Task: estimate the r²SCAN+D4 result for monoclinic HfTa$_2$Te$_6$ in #12.
Answer: E$_{exf}$ 18.5 meV/Å^2